Simulation summary

At the r2SCAN+rVV10 level, Zn4TeSe3 (Pmn21) shows a modulus of rigidity of 28 GPa and a modulus of elasticity of 73 GPa.

At the r2SCAN level, Ta2Fe3AlSb (R3m) shows a modulus of rigidity of 123 GPa and a modulus of elasticity of 309 GPa.